First-principles data

According to PBE0, wurtzite indium nitride (P6₃mc, No. 186) has a unit cell volume (4 atoms) of 61.73 Å³ and a volume per atom of 15.43 Å³.
According to r2SCAN+U, F6 Ra1 V1 (R-3m, No. 166) has a unit cell volume (hexagonal axes, 24 atoms) of 357.6 Å³.
At the WC level, Nb1 Ru1 Si1 (P-6m2, No. 187) shows a volume of the conventional unit cell of 43.92 Å³, a number of atoms in the cell of 3 and a volume per atom of 14.64 Å³.
At the PBE level, magnesium telluride (Cmc2₁, No. 36) shows a volume of the unit cell of 275.3 Å³, a number of formula units Z of 4 and a volume per atom of 34.42 Å³.
According to r2SCAN+rVV10, Co2 Th2 Tl1 (Cmmm, No. 65) has a unit cell volume of 213.1 Å³ and a number of atoms in the cell of 10.
According to GFN1-xTB (tight binding), C7 Sn1 (P-43m, No. 215) has a unit-cell volume of 60.04 Å³ and a number of atoms in the cell of 8.
According to r2SCAN, Y2ScInN4 (R3m) has a unit cell volume (hexagonal axes, 24 atoms) of 320.3 Å³.
At the r2SCAN+rVV10 level, CaLa2GeCl4 (R-3m) shows a cell volume V (hexagonal axes) of 652.8 Å³ and a number of formula units Z of 3.
At the optB88-vdW level, niobium phosphide (I4₁md, No. 109) shows a cell volume V of 130.2 Å³, a number of atoms in the cell of 8 and a volume per atom of 16.28 Å³.
According to PBE, TiVNi2Ga2 (P63/mmc) has a cell volume V (12 atoms) of 161.0 Å³ and a volume per atom of 13.42 Å³.
At the PET-OMat-S (machine-learned potential) level, Ga3AlN2P2 (Cm) shows a unit cell volume of 251.4 Å³ and a number of atoms in the cell of 16.
At the r2SCAN level, C1 S2 Sc4 Se1 (Cmmm, No. 65) shows a unit cell volume of 273.1 Å³ and a number of formula units Z of 2.
According to PET-MAD-S 1.6+D3(BJ) (machine-learned potential), Zr2TiO6 (P42/mnm) has a unit cell volume (Z = 2) of 214.6 Å³.
According to MACE-MPA-0 (machine-learned potential), Ca1 Mn1 O2 (P4/mmm, No. 123) (remark: not the ground state) has a volume of the conventional unit cell of 52.74 Å³ and a number of formula units Z of 1.
At the r2SCAN+rVV10 level, Cl10 Cs3 O1 Ta2 (I4/mmm, No. 139) shows a unit-cell volume (Z = 2) of 969.3 Å³ and a volume per atom of 30.29 Å³.
At the r2SCAN level, copper tantalum nitride (I4₁/amd, No. 141) shows a unit cell volume (Z = 4) of 175.5 Å³.